r2SCAN+rVV10 predicts that C12H16MoO7P [#2] has a Mo-site Vzz of -10.3 ×10²¹ V/m², a ηQ(Mo) of 0.72, a magnitude of e²qQ/h at the Mo site of 5.50 MHz, a highest Mo NQR frequency of 1.52 MHz, a P-site Vzz of -10.7 ×10²¹ V/m² and a ηQ(P) of 0.11.
r²SCAN gives Ga7Sr2Zn [#115] a Sr-site Vzz of 2.14 ×10²¹ V/m², a ηQ(Sr) of 0.57, a magnitude of e²qQ/h at the Sr site of 15.8 MHz, a highest Sr NQR frequency of 2.56 MHz, a Zn-site Vzz of -4.40 ×10²¹ V/m² and a ηQ(Zn) of 0.00.